Q: What does rVV10 give for a two-dimensional crystal of N2S3Cl2 (P2_1, No. 4) (1L)?
A: The hole mass (harmonic mean over directions) is 1.779 m_e.

Q: What does HSE06 give for Ir2NiCu2Al5 (Cm, No. 8) (remark: doubtful: it includes the strain energy of another functional's geometry)?
A: The formation energy is -0.59 eV per atom.

Task: estimate the r2SCAN+rVV10 result for the (1 0 0) Te2SO7 surface (Pmn2_1, No. 31) (outermost layer O, subsurface Te, from the bulk band edges).
Answer: surface ionization energy 7.12 eV

Task: estimate the r2SCAN+rVV10 result for ordered AgI0.25Br0.25Cl0.5 (I-4, No. 82).
Answer: electron density of states mass 0.26 m_e, effective density of conduction states at 300 K 3.3e+18 per cm³, distance to the next conduction band 2.93 eV, hole mass 1.4 m_e, hole density of states mass 2.4 m_e and effective density of valence states at 300 K 9.2e+19 per cm³

Q: What does r2SCAN give for PdCuIn4 (I422)?
A: The mean Bader charge (Pd) is -0.78 e, the mean Bader charge (Cu) is -0.26 e and the mean Bader charge (In) is 0.26 e.

Task: estimate the r2SCAN with hybrid band edges result for an amorphous Si0.9Sc0.1O1.95 gate dielectric on GaN (remark: a learned potential made the glass).
Answer: hole barrier 2.041 eV

Task: estimate the r2SCAN+rVV10 result for C18H16O4S2 (P-1, No. 2).
Answer: gap slope with pressure 21.8 meV/GPa, calculated gap slope with log volume -0.28 eV, calculated least direct gap slope with log volume 0.28 eV and hydrostatic bulk modulus 12.8 GPa

Task: estimate the LAK result for ordered Zr2.5Ti0.5Sn (I4/mmm, No. 139).
Answer: volume 22.7 Å³ per atom